DFT results

Within r²SCAN, tetragonal ordered Ba1.5Ca0.5Zn (space group P4/mmm) is found to have a quadrupole coupling size (Zn) of 1.56 MHz and a highest NQR line (Zn) of 0.469 MHz.